TlKI2 [R-3m, #166], at p = 6 GPa by DD-RSH-CAM → calculated energy gap 3.99 eV